Within r²SCAN with HSE06 band edges, Na on Zn's site in ZnInGaO4 [R3m] (in the growth that favours it most) (remark: further charges may be stable) is found to have an E<sub>form</sub> at the VBM (q = +1) of 2.55 eV, an E<sub>form</sub> at the VBM (q = 0) of 2.34 eV and an E<sub>form</sub> at the VBM (q = -1) of 3.21 eV.
The Mg self-interstitial in MgZnSe<sub>2</sub> [P3m1] (in the growth regime where the defect forms most readily) was studied in r²SCAN+rVV10 with HSE06 band edges (remark: further charges may be stable), where its E<sub>form</sub> at the VBM (q = +2) equals -1.72 eV, its E<sub>form</sub> at the VBM (q = +1) equals 0.91 eV and its E<sub>form</sub> at the VBM (q = 0) equals 3.65 eV.
Dy on Sc's site in ZnSc2O4 [Fd-3m] (in the growth that favours it most) was studied in r²SCAN with HSE06 band edges, where its E<sub>form</sub> at the VBM (q = +1) equals 0.60 eV and its E<sub>form</sub> at the VBM (q = 0) equals 0.85 eV.
Al on Ti's site in BaTiO3 [Amm2] (in the growth that favours it most) was studied in r²SCAN with HSE06 band edges (remark: further charges may be stable; By its imaginary polar vibration the perfect crystal would distort at 0 K, and these numbers are for the undistorted form), where its E<sub>form</sub> at the VBM (q = +1) equals 0.75 eV and its E<sub>form</sub> at the VBM (q = -1) equals 2.22 eV.
Within r²SCAN with HSE06 band edges, La replacing Sr in cubic SrTiO<sub>3</sub> (in the growth regime where the defect forms most readily) (remark: further charges may be stable; The perfect crystal gains by a distortion that a defect or a carrier set off in another calculation, so it is probably unstable at 0 K, and these numbers are for the undistorted form) is found to have an E<sub>form</sub> at the VBM (q = +1) of -3.14 eV and an E<sub>form</sub> at the VBM (q = 0) of 0.20 eV.
As on Ge's site in AgGeSbO5 [C2/c] (in the growth that favours it most) was studied in r²SCAN with HSE06 band edges (remark: further charges may be stable), where its E<sub>form</sub> at the VBM (q = +1) equals -1.37 eV.
Within r²SCAN+rVV10 with HSE06 band edges, Sn replacing In in Ag<sub>2</sub>InAlTe<sub>4</sub> [I-4] (in the growth regime where the defect forms most readily) is found to have an E<sub>form</sub> at the VBM (q = +1) of -0.07 eV, an E<sub>form</sub> at the VBM (q = 0) of 0.82 eV and an E<sub>form</sub> at the VBM (q = -1) of 2.09 eV.
Li replacing Mg in MgZn<sub>7</sub>Se<sub>8</sub> [F-43m] (in the growth regime where the defect forms most readily) was studied in r²SCAN with HSE06 band edges, where its E<sub>form</sub> at the VBM (q = +1) equals 1.15 eV, its E<sub>form</sub> at the VBM (q = 0) equals 1.11 eV and its E<sub>form</sub> at the VBM (q = -1) equals 1.24 eV.